Simulation summary

Ba5Si4 (barium silicide) (space group #12) by DFT (r2SCAN) -> reflectance at 450 nm 40 %, reflectance at 550 nm 42 %, reflectance at 633 nm 41 %, reflectance at 650 nm 41 %
Hf3CoNi2 intermetallic (space group #123) by DFT (r2SCAN) -> reflectance at 450 nm 42 %, reflectance at 550 nm 43 %, reflectance at 633 nm 43 %, reflectance at 650 nm 44 %
AgAuZn intermetallic (space group #194) by DFT (r2SCAN) -> reflectance at 450 nm 77 %, reflectance at 550 nm 86 %, reflectance at 633 nm 86 %, reflectance at 650 nm 86 %
RhSb2 (rhodium antimonide) (space group #58) by DFT (r2SCAN) -> reflectance at 450 nm 54 %, reflectance at 550 nm 47 %, reflectance at 633 nm 44 %, reflectance at 650 nm 44 %
SrPd2Al9 intermetallic (space group #141) by DFT (r2SCAN) -> reflectance at 450 nm 66 %, reflectance at 550 nm 67 %, reflectance at 633 nm 69 %, reflectance at 650 nm 70 %
Pd6GaSb (palladium gallium antimonide) (space group #123) by DFT (r2SCAN) -> reflectance at 450 nm 65 %, reflectance at 550 nm 66 %, reflectance at 633 nm 65 %, reflectance at 650 nm 65 %
Ba2AuZn4Al3 intermetallic (space group #115) by DFT (r2SCAN) -> reflectance at 450 nm 52 %, reflectance at 550 nm 58 %, reflectance at 633 nm 63 %, reflectance at 650 nm 63 %
Cu2AlS3 (copper aluminum sulfide) (space group #9) by DFT (r2SCAN) -> reflectance at 450 nm 12 %, reflectance at 550 nm 11 %, reflectance at 633 nm 6 %, reflectance at 650 nm 6 %
Cr3Ni5 intermetallic (space group #65) by DFT (r2SCAN) -> reflectance at 450 nm 63 %, reflectance at 550 nm 62 %, reflectance at 633 nm 56 %, reflectance at 650 nm 55 %
Sc2AgGa2 intermetallic (space group #127) by DFT (r2SCAN) -> reflectance at 450 nm 46 %, reflectance at 550 nm 50 %, reflectance at 633 nm 48 %, reflectance at 650 nm 49 %
La4P2TeSe (space group P2/m) by r2SCAN+rVV10 -> reflectance at 450 nm 27 %, reflectance at 550 nm 25 %, reflectance at 633 nm 17 %, reflectance at 650 nm 15 %
Hf2VPtN (space group P4/mmm) by DFT (r2SCAN) -> reflectance at 450 nm 51 %, reflectance at 550 nm 47 %, reflectance at 633 nm 50 %, reflectance at 650 nm 50 %
La2Zn2N3 (space group C2/m) by DFT (r2SCAN) -> reflectance at 450 nm 29 %, reflectance at 550 nm 27 %, reflectance at 633 nm 24 %, reflectance at 650 nm 25 %
TiNb2Ir9 intermetallic (space group #123) by DFT (r2SCAN) -> reflectance at 450 nm 64 %, reflectance at 550 nm 62 %, reflectance at 633 nm 61 %, reflectance at 650 nm 60 %
HgSn3SbAs (space group #11) by r2SCAN+rVV10 -> reflectance at 450 nm 81 %, reflectance at 550 nm 81 %, reflectance at 633 nm 80 %, reflectance at 650 nm 80 %
KCr2O4 (potassium chromium oxide) (space group #10) by r2SCAN+U -> reflectance at 450 nm 12 %, reflectance at 550 nm 9 %, reflectance at 633 nm 7 %, reflectance at 650 nm 8 %
NdBe13 (space group Fm-3c) by DFT (r2SCAN) -> reflectance at 450 nm 43 %, reflectance at 550 nm 45 %, reflectance at 633 nm 46 %, reflectance at 650 nm 47 %
YNiGa3Ge (yttrium nickel gallium germanide) (space group #107) by DFT (r2SCAN) -> reflectance at 450 nm 57 %, reflectance at 550 nm 61 %, reflectance at 633 nm 59 %, reflectance at 650 nm 59 %
BaSr2BiN (barium strontium bismuth nitride) (space group #123) by r2SCAN+rVV10 -> reflectance at 450 nm 33 %, reflectance at 550 nm 33 %, reflectance at 633 nm 32 %, reflectance at 650 nm 32 %
Ba2MgAu4Ge3 (barium magnesium gold germanide) (space group #115) by DFT (r2SCAN) -> reflectance at 450 nm 48 %, reflectance at 550 nm 56 %, reflectance at 633 nm 51 %, reflectance at 650 nm 50 %
Ba2AgGeSi2 (space group Fmmm) by DFT (r2SCAN) -> reflectance at 450 nm 39 %, reflectance at 550 nm 43 %, reflectance at 633 nm 41 %, reflectance at 650 nm 41 %
Y2Ni2Cu intermetallic (space group #15) by DFT (r2SCAN) -> reflectance at 450 nm 57 %, reflectance at 550 nm 56 %, reflectance at 633 nm 56 %, reflectance at 650 nm 57 %
Ir2TaIn intermetallic (space group #123) by DFT (r2SCAN) -> reflectance at 450 nm 50 %, reflectance at 550 nm 60 %, reflectance at 633 nm 59 %, reflectance at 650 nm 59 %
SrAuZn2Sn intermetallic (space group #44) by DFT (r2SCAN) -> reflectance at 450 nm 56 %, reflectance at 550 nm 65 %, reflectance at 633 nm 67 %, reflectance at 650 nm 66 %
Ni2Ir (space group I4/mmm) by DFT (r2SCAN) -> reflectance at 450 nm 69 %, reflectance at 550 nm 69 %, reflectance at 633 nm 72 %, reflectance at 650 nm 73 %
Mo2Fe3Si (molybdenum iron silicide) (space group #194) by DFT (r2SCAN) -> reflectance at 450 nm 54 %, reflectance at 550 nm 57 %, reflectance at 633 nm 60 %, reflectance at 650 nm 61 %
CaEu2Cu2O6 (calcium europium copper oxide) (space group #15) by r2SCAN+U -> reflectance at 450 nm 17 %, reflectance at 550 nm 14 %, reflectance at 633 nm 13 %, reflectance at 650 nm 12 %
Nb2Fe3Cu (space group P63/mmc) by DFT (r2SCAN) -> reflectance at 450 nm 61 %, reflectance at 550 nm 62 %, reflectance at 633 nm 63 %, reflectance at 650 nm 63 %
Ba2Sr3InAl5 intermetallic (space group #187) by DFT (r2SCAN) -> reflectance at 450 nm 48 %, reflectance at 550 nm 52 %, reflectance at 633 nm 50 %, reflectance at 650 nm 49 %
Sc2Ni2Zn (space group Immm) by DFT (r2SCAN) -> reflectance at 450 nm 49 %, reflectance at 550 nm 49 %, reflectance at 633 nm 52 %, reflectance at 650 nm 53 %
Y4Ni3Pd (space group Pmm2) by DFT (r2SCAN) -> reflectance at 450 nm 53 %, reflectance at 550 nm 55 %, reflectance at 633 nm 55 %, reflectance at 650 nm 56 %
CaNbRh2 intermetallic (space group #123) by DFT (r2SCAN) -> reflectance at 450 nm 51 %, reflectance at 550 nm 52 %, reflectance at 633 nm 47 %, reflectance at 650 nm 47 %